Simulation summary

| Crystal | Space group | Method | Cell volume [Å³] | Number of atoms in the cell | Volume per atom [Å³] |
|---|---|---|---|---|---|
| trigonal KNiPuBr6 | P-31c | r2SCAN+U | 621.4 | 18 | 34.52 |